First-principles data

[r2SCAN+rVV10] Hg₃GeTe₂F₆ (space group C2/m): formation enthalpy = -1.72 eV/atom
[MACE-MPA-0 (machine-learned potential)] Cd3SbBr3 (space group Pm): formation enthalpy = -0.66 eV/atom
[RPA@r2SCAN] HfIr₃ intermetallic (space group Pm-3m): formation enthalpy = -0.82 eV/atom
[r2SCAN+rVV10] Sn₃Br₅Cl (space group Cmmm): formation enthalpy = -0.83 eV/atom
[r²SCAN] MnRhGe (space group P63/mmc): formation enthalpy = -0.46 eV/atom
[r²SCAN] La2Ir3AuGa4 (space group P-4m2): formation enthalpy = -0.75 eV/atom
[r2SCAN+rVV10] calcium terbium indium bromide CaTbInBr₆ (space group P-31c): formation enthalpy = -1.86 eV/atom
[GGA-PBEsol] La₂Zn₄AlGa₃ intermetallic (space group C222): formation enthalpy = -0.49 eV/atom
[rev-vdW-DF2] Ta₂CSeTe (space group P3m1): formation enthalpy = -0.68 eV/atom
[r²SCAN] ordered Mg₀.₅Cd₀.₅Se (space group P-4m2): formation enthalpy = -1.11 eV/atom
[r2SCAN+rVV10] KSr₂AsO (space group P4/mmm): formation enthalpy = -1.72 eV/atom
[GGA-PBEsol] MnCu₇ intermetallic (space group I4/mmm): formation enthalpy = 0.08 eV/atom
[LAK] WIrRh₂ intermetallic (space group Cmcm) (remark: doubtful: it includes the strain energy of another functional's geometry): formation enthalpy = -0.25 eV/atom
[r²SCAN] Cs2ZnCdAs2 (space group P-4m2): formation enthalpy = -0.51 eV/atom
[r2SCAN+rVV10] zinc arsenide Zn₃As₂ (space group P6₃mc), spin-paired calculation: formation enthalpy = -0.16 eV/atom; vs expt.: Zn3As2 (phase not stated): formation enthalpy -32 kcal/mol (298 K)
[r²SCAN] Mg16InAl12 (space group Cm): formation enthalpy = -0.02 eV/atom